## C2H8AgClN2O4 (space group #14)
r²SCAN+rVV10 results
elastic constant C44: 8.1 GPa
elastic constant C55: 9.2 GPa
elastic constant C66: 8.5 GPa
elastic constant C15: -3.7 GPa
elastic constant C25: 0.1 GPa
elastic constant C35: -3.4 GPa

## Al4As2NP (space group #115)
BEEF-vdW results
atomic volume: 18.9 Å^3/atom

## In4Te3Se (space group P2/c)
r²SCAN+rVV10 results
remark: without scattering by electrons; metallic, and in good metals electrons carry most of the heat; the lattice part leaves out scattering by electrons, so may be too high
κ_L along a at 300 K (BTE, r2SCAN): 1.41 W/m·K
κ_lat,b (300 K, BTE, r2SCAN): 1.28 W/m·K
κ_L along c at 300 K (r2SCAN-BTE): 1.39 W/m·K
average LTC at 300 K excluding isotope scattering, from r2SCAN Boltzmann transport calculations: 1.35 W/m·K
maximum directional lattice thermal conductivity at 300 K from the Boltzmann transport equation with r2SCAN: 1.44 W/m·K

## Cu2Al2TeS3 (space group C2), Al vacancy
HSE06 results
remark: further charges may be stable
(-1/-2) double acceptor level above the valence band: 1.08 eV
(-1/-2) double acceptor level below the conduction band: 1.30 eV
(-2/-3) triple acceptor level above the valence band: 1.63 eV
(-2/-3) triple acceptor level below the conduction band: 0.75 eV

## Co6ZnZr5 (space group #71)
r²SCAN results
mean Bader effective charge Q_B of Zr: 1.40 e
mean Bader effective charge Q_B of Co: -1.15 e
mean Bader effective charge Q_B of Zn: -0.09 e

## Si37Tc11W9Zn3 (space group #99)
r²SCAN results
K_0: 224 GPa

## La3Ni3Cu (space group Cmcm)
r²SCAN results
La 5d contribution to N(E_F) in states per eV per La atom: 0.81
La 4f contribution to N(E_F) in states per eV per La atom: 0.083
Ni 3d contribution to N(E_F) in states per eV per Ni atom: 0.40
Cu 3d contribution to N(E_F) in states per eV per Cu atom: 0.091

## AgCu2 (space group #139)
rMS-RPBEl results
E_form: 0.08 eV atom⁻¹